BaMg2Ge2 (P4/nmm) was studied in r2SCAN, where its mean interband ε2 from 800 to 2500 nm equals 8.4.
Within r2SCAN, CrPdP (P-62m) is found to have a mean interband ε2 from 800 to 2500 nm of 21.
LaCu2Au10 (Fmmm) was studied in r2SCAN, where its mean interband ε2 from 800 to 2500 nm equals 54.
Ti4CuZnC2 (P-6m2) was studied in r2SCAN, where its mean interband ε2 from 800 to 2500 nm equals 41.
Within r2SCAN, Zr2RhGe (Pmc21) is found to have a mean interband ε2 from 800 to 2500 nm of 39.
Within r2SCAN, Pd4Cu5Al (P-1) is found to have a mean interband ε2 from 800 to 2500 nm of 23.
Hf4GaC2S (P-6m2) was studied in r2SCAN, where its mean interband ε2 from 800 to 2500 nm equals 30.
ScAsTe (P4/nmm) was studied in r2SCAN, where its mean interband ε2 from 800 to 2500 nm equals 20.
HfBi (Pmmn) was studied in r2SCAN+rVV10, where its mean interband ε2 from 800 to 2500 nm equals 14.
Within r2SCAN, ordered Sc3.5In1.5N (Cmmm) is found to have a mean interband ε2 from 800 to 2500 nm of 17.
BaRh2AsP (I4mm) was studied in r2SCAN, where its mean interband ε2 from 800 to 2500 nm equals 16.
Ba2Pd8P (Amm2) was studied in r2SCAN, where its mean interband ε2 from 800 to 2500 nm equals 30.
Ti5Mn4Ru (P4/mmm) was studied in r2SCAN, where its mean interband ε2 from 800 to 2500 nm equals 32.
Within r2SCAN, Lu5NiPb3 (P63/mcm) is found to have a mean interband ε2 from 800 to 2500 nm of 31.
RhPt (Pmmn) was studied in r2SCAN, where its mean interband ε2 from 800 to 2500 nm equals 74.
Within r2SCAN, La2Pd8Sb (Amm2) is found to have a mean interband ε2 from 800 to 2500 nm of 35.
Within r2SCAN, Ca2Zn4GeSi3 (P-4m2) is found to have a mean interband ε2 from 800 to 2500 nm of 18.
BaAl2Si2 (I4/mmm) was studied in r2SCAN, where its mean interband ε2 from 800 to 2500 nm equals 11.
TiPd4Zn3 (Pmma) was studied in r2SCAN, where its mean interband ε2 from 800 to 2500 nm equals 43.
Ba6AgIn5 (Cmmm) was studied in r2SCAN, where its mean interband ε2 from 800 to 2500 nm equals 28.
TaGa3 (Imm2) was studied in r2SCAN, where its mean interband ε2 from 800 to 2500 nm equals 18.
TaV6W5 (Immm) was studied in r2SCAN, where its mean interband ε2 from 800 to 2500 nm equals 22.
Within r2SCAN, Pt2AgZn (R-3m) is found to have a mean interband ε2 from 800 to 2500 nm of 17.
ErAuSn (P63mc) was studied in r2SCAN, where its mean interband ε2 from 800 to 2500 nm equals 11.